{"formula": "Pr2HoTaN4", "sg": "C2/c", "xc": "PBEsol", "cell volume (Z = 4) [Å³]": 451.2}
{"formula": "Ru2AlSn", "sg": "P4/mmm", "xc": "PBEsol", "cell volume (Z = 1) [Å³]": 58.85}
{"formula": "MoReS4", "sg": "R3m", "xc": "r2SCAN+D3(BJ)", "cell volume (hexagonal axes, Z = 3) [Å³]": 324.0}
{"formula": "YbCd3", "sg": "P63/mmc", "xc": "BEEF-vdW", "cell volume [Å³]": 205.4, "number of formula units Z": 2}
{"formula": "La2YRhO6", "sg": "C2/c", "xc": "r²SCAN", "cell volume [Å³]": 607.2, "number of atoms in the cell": 40}
{"formula": "ordered CaSe0.8Te0.2", "sg": "I4/m", "xc": "PBEsol", "cell volume [Å³]": 529.1, "number of atoms in the cell": 20}
{"formula": "CaAgAu2", "sg": "Pmmn", "xc": "r²SCAN", "cell volume (8 atoms) [Å³]": 161.4}
{"formula": "BaSn6Te8", "sg": "P-3", "xc": "r2SCAN+rVV10", "cell volume [Å³]": 506.6, "number of atoms in the cell": 15}
{"formula": "willemite-II Si3N4", "sg": "I-43d", "xc": "r²SCAN", "cell volume [Å³]": 267.4, "number of formula units Z": 4}
{"formula": "Re3O4", "sg": "R-3m", "xc": "PBEsol", "cell volume (hexagonal axes, 42 atoms) [Å³]": 433.6, "volume per atom [Å³]": 10.32}
{"formula": "La4Y2SbP3", "sg": "Amm2", "xc": "PBEsol", "cell volume [Å³]": 517.5, "number of formula units Z": 2}
{"formula": "PbHgPaBr6", "sg": "P-31c", "xc": "r2SCAN+rVV10", "cell volume [Å³]": 721.1, "number of atoms in the cell": 18}